Calculated properties

Compound & Space group & Method & Position of the reflectivity dip [nm] & Reflectivity at the bottom of the spectral dip [%] \\
\hline
Cu2Ga & P-62m & r2SCAN meta-GGA & 570 & 53 \\
NdCuAl & P-62m & r2SCAN meta-GGA & 400 & 48 \\
Ba$_{2}$PtSi & P2$_{1}$/m & r2SCAN meta-GGA & 420 & 36 \\
HfTi$_{4}$Ni & P4/mmm & r2SCAN meta-GGA & 450 & 45 \\
Cu₂ScLaSi₂ & P3̄m1 & r2SCAN meta-GGA & 400 & 38 \\
MgNiIn & P2$_{1}$/m & r2SCAN meta-GGA & 510 & 45 \\
MnNiRuZn & P4mm & r2SCAN meta-GGA & 390 & 51 \\
Pr5Ge3C & P63/mcm & r2SCAN meta-GGA & 400 & 37 \\
Sc$_{3}$Zn$_{9}$Al$_{2}$ & Immm & r2SCAN meta-GGA & 420 & 49 \\
CeTcIrSi2 & I-4m2 & r2SCAN meta-GGA & 660 & 46 \\
Mg$_{7}$Zr & P-6m2 & r2SCAN meta-GGA & 510 & 63 \\
CdGeBi$_{2}$ & I-42d & r²SCAN+rVV10 & 720 & 39 \\
LaIrSi & P63/mmc & r2SCAN meta-GGA & 530 & 43 \\
SrRhP & P2$_{1}$3 & r2SCAN meta-GGA & 470 & 43 \\
MgHf$_{2}$ZrRh$_{4}$ & R-3m & r2SCAN meta-GGA & 540 & 34 \\
Sc$_{3}$MgC & Pm-3m & r2SCAN meta-GGA & 480 & 47 \\
CaYNi$_{2}$ & Amm2 & r2SCAN meta-GGA & 550 & 51 \\
V$_{2}$WSi$_{2}$ & P4/mbm & r2SCAN meta-GGA & 480 & 44 \\
La$_{4}$MgGa$_{3}$ & P4/mmm & r2SCAN meta-GGA & 610 & 57 \\
V$_{4}$MoAl & P4/mmm & r2SCAN meta-GGA & 480 & 52 \\
Ca$_{2}$RhPd$_{3}$Sb$_{4}$ & P-4m2 & r2SCAN meta-GGA & 490 & 30 \\
Ti4C2SbTe & P-6m2 & r2SCAN meta-GGA & 430 & 39 \\
Sr$_{2}$InSi$_{2}$ & P4/mbm & r2SCAN meta-GGA & 440 & 43 \\
PdPtGa$_{4}$ & P4/mmm & r2SCAN meta-GGA & 440 & 38 \\
CaNi$_{3}$Ga$_{2}$ & P6/mmm & r2SCAN meta-GGA & 400 & 34 \\
La$_{3}$PTe$_{2}$ & C2/m & r²SCAN+rVV10 & 720 & 10 \\
Sc4Ru3Ir & I4/mmm & r2SCAN meta-GGA & 680 & 36 \\
ScRhIrAl & F-43m & r2SCAN meta-GGA & 400 & 31 \\
A15 elemental iron & - & r2SCAN meta-GGA & 410 & 50 \\
Zr$_{2}$FeCo & Fm-3m & r2SCAN meta-GGA & 390 & 48 \\
SrCu$_{3}$P$_{2}$ & C2/m & r2SCAN meta-GGA & 720 & 39 \\
Sc4NiIr2 & R-3m & r2SCAN meta-GGA & 430 & 37 \\